{"formula": "Ba2CdSe2F2", "sg": "No. 115", "xc": "HSE06 hybrid DFT", "computed direct band gap [eV]": 2.881}
{"formula": "ScSi2NbO8", "sg": "I-4", "xc": "HSE06 hybrid DFT", "computed direct band gap [eV]": 4.455}
{"formula": "tetragonal CsAuBr3 perovskite", "sg": "No. 139", "case": "(001)-plane biaxial strain: -1.6%", "expt.": "unstrained CsAuBr3 (distorted perovskite, I4/mmm): optical gap 1.6 eV (optical reflectivity)", "xc": "HSE06@PBE", "computed direct band gap [eV]": 0.893}
{"formula": "GeSb2Se4", "case": "sheet", "xc": "DFT-LDA", "remark": "doubtful: the gap is so narrow that the bands may be crossed or inverted", "computed direct band gap [eV]": 0.424}